Computed values

## barium strontium zirconium oxide (BaSr<sub>3</sub>Zr<sub>4</sub>O<sub>12</sub>) (Pm), T = 300 K
r2SCAN meta-GGA results
lattice thermal conductivity within one 100 nm grain (a): 2.3 W/(m K)
lattice thermal conductivity within one 100 nm grain (b): 2.2 W/(m K)
lattice thermal conductivity within one 100 nm grain (c): 2.2 W/(m K)

## Mg2MnN2 (C2/m), at 300 K
r2SCAN meta-GGA results
lattice thermal conductivity within one 100 nm grain (a): 7.5 W/(m K)
lattice thermal conductivity within one 100 nm grain (b): 8.4 W/(m K)
lattice thermal conductivity within one 100 nm grain (c): 5.8 W/(m K)